DFT results

| formula | symmetry | method | result |
|---|---|---|---|
| MoNa2O4 | Fd-3m | RPBE | volume of the unit cell (Z = 8) 830.5 Å³ |
| BiInS3 | Pnma | r2SCAN | volume of the conventional unit cell 490.5 Å³; number of formula units Z 4 |
| PbZnSeTe | R3m | LDA | conventional cell volume (hexagonal axes, Z = 3) 382.2 Å³ |
| ZrSi5Ge6 | Cm | SevenNet-l3i5 (machine-learned potential) | cell volume V 519.4 Å³; number of atoms in the cell 24 |
| 15R-SiC | R3m | revTPSS | volume of the unit cell (hexagonal axes) 309.9 Å³; number of atoms in the cell 30 |
| SnGe2SiO8 | Cmm2 | PBEsol | cell volume V 232.3 Å³; number of formula units Z 2 |
| AlCuNi2 | I-4m2 | LDA | unit cell volume 87.18 Å³; number of formula units Z 2 |
| delafossite AlCuO2 | R-3m | SevenNet-0 (machine-learned potential) | unit-cell volume (hexagonal axes, Z = 3) 122.7 Å³; volume per atom 10.23 Å³ |
| HfSTe | F-43m | AM05 | conventional cell volume (Z = 16) 1294 Å³ |
| Cu | Fm-3m | revPBE | unit cell volume 49.24 Å³; number of atoms in the cell 4; volume per atom 12.31 Å³ |
| CaCu5-type Cu5Y | P6/mmm | PBEsol | conventional cell volume (6 atoms) 85.66 Å³ |
| TaAgO3 | R-3c | r2SCAN | unit cell volume (hexagonal axes, 30 atoms) 363.6 Å³; volume per atom 12.12 Å³ |
| SnHf3O8 | P2 | PBEsol | unit cell volume 145.1 Å³; number of formula units Z 1; volume per atom 12.09 Å³ |
| Ba3Pt2O9 | R-3c | r2SCAN | volume of the conventional unit cell (hexagonal axes) 1215 Å³; number of formula units Z 6; volume per atom 14.46 Å³ |
| Ta2WB2 | P4/mbm | r2SCAN+SOC | cell volume V 121.5 Å³; number of atoms in the cell 10 |
| NbHf3N | Pm-3m | PBEsol | unit-cell volume (Z = 1) 85.36 Å³ |
| AlLaSrGeO6 | R3 | SCAN | conventional cell volume (hexagonal axes, Z = 3) 327.9 Å³ |
| V2HgO6 | Amm2 | OFR2 | volume of the unit cell 319.0 Å³; number of formula units Z 2; volume per atom 17.72 Å³ |
| Ni3Th | Immm | r2SCAN+rVV10 | cell volume V 365.5 Å³; number of formula units Z 6; volume per atom 15.23 Å³ |
| Li2TiCl4 | Imma | r2SCAN | volume of the unit cell (Z = 4) 573.2 Å³ |
| MoTiC | P3m1 | PBEsol | volume of the unit cell (Z = 1) 36.91 Å³ |
| In4Sb4Se3S | Cm | rev-vdW-DF2 | unit-cell volume 782.6 Å³; number of atoms in the cell 24 |
| NbLiO3 | Pnma | PBE | cell volume V (20 atoms) 214.4 Å³ |
| In3PAs2 | Imm2 | PBEsol | conventional cell volume (Z = 2) 326.7 Å³ |